GaAl2P3 (Cc) / DFT (r2SCAN) / refractive index nb (E ∥ b) 2.821 / refractive index for light polarized at θ = 78° from z and φ = 0° from x 2.823 / refractive index for light polarized at θ = 12° from z and φ = 180° from x 2.824
CuCd2GaTe4 (I-42m) / DFT (r2SCAN) / refractive index n⊥ for polarisation normal to c 3.086 / refractive index for light polarized along the c axis 3.054
HoAgTe2 (P-421m) / DFT (r2SCAN) / refractive index n⊥ for polarisation normal to c 3.193 / refractive index for light polarized along the c axis 3.059
Sr2BiIn3O8 (R3m) / DFT (r2SCAN) / refractive index n⊥ for polarisation normal to c 2.050 / refractive index for light polarized along the c axis 2.004
Cu2InAlS4 (I-42m) / DFT (r2SCAN) / refractive index n⊥ for polarisation normal to c 2.609 / refractive index for light polarized along the c axis 2.642
BiTeO4 (C2) / DFT (r2SCAN) / refractive index nb (E ∥ b) 2.238 / refractive index for light polarized along the c axis 2.265 / refractive index for light polarized at θ = 66° from z and φ = 0° from x 2.405
AlPSe4 (P-42c) / DFT (r2SCAN) / refractive index n⊥ for polarisation normal to c 2.318 / refractive index for light polarized along the c axis 2.343